| formula | symmetry | method | result |
|---|---|---|---|
| Zr5InPb3 | P63/mcm | r2SCAN meta-GGA | cell volume V (Z = 2) 413.1 Å³; volume per atom 22.95 Å³ |
| ellisite (AsS<sub>3</sub>Tl<sub>3</sub>) | - | GGA-PBEsol | volume of the unit cell (hexagonal axes, 21 atoms) 539.1 Å³ |
| BaCeMn<sub>2</sub>O<sub>6</sub> | P4/mmm | SevenNet-l3i5 (machine-learned potential) | volume of the unit cell (10 atoms) 124.8 Å³ |
| FeCoNi | I4mm | MACE-MPA-0 (machine-learned potential) | volume of the unit cell (6 atoms) 67.69 Å³ |
| CrSe<sub>4</sub>Te | C2/m | r2SCAN+rVV10 | volume of the conventional unit cell 290.4 Å³; number of formula units Z 2 |
| CuSb | P21/m | r2SCAN meta-GGA | volume of the conventional unit cell 74.73 Å³; number of atoms in the cell 4; volume per atom 18.68 Å³ |
| Br<sub>4</sub>Cl<sub>2</sub>HfRb<sub>2</sub> | C2/m | r2SCAN+rVV10 | unit cell volume (18 atoms) 563.8 Å³ |
| CaF<sub>4</sub>Rb<sub>2</sub> | I4/mmm | HSE06 hybrid DFT | cell volume (Z = 2) 281.8 Å³ |
| ordered ZnSe<sub>0.2</sub>S<sub>0.8</sub> | I-4m2 | r2SCANh | unit cell volume (20 atoms) 403.6 Å³ |
| Ta<sub>5</sub>W | P4/mmm | HSEsol | cell volume 103.9 Å³; number of formula units Z 1 |
| 3R-molybdenum diselenide | R3m | r2SCAN+rVV10 | conventional cell volume (hexagonal axes, 9 atoms) 186.3 Å³ |
| 18R-zinc sulfide | - | CHGNet 0.3.0 (machine-learned potential) | unit cell volume (hexagonal axes, Z = 18) 728.5 Å³ |
| Ca<sub>3</sub>GeZn<sub>5</sub> | Ima2 | r2SCAN meta-GGA | cell volume (36 atoms) 739.4 Å³ |
| Co<sub>6</sub>Si<sub>6</sub>Zr | P6/mmm | r2SCAN meta-GGA | volume of the conventional unit cell 153.1 Å³; number of formula units Z 1; volume per atom 11.78 Å³ |
| HfNNb<sub>2</sub> | P4/nmm | OFR2 | cell volume (8 atoms) 118.5 Å³ |
| HfNiPd<sub>2</sub>Si<sub>4</sub> | Pm | PET-OMat-S (machine-learned potential) | volume of the conventional unit cell 121.2 Å³; number of atoms in the cell 8; volume per atom 15.15 Å³ |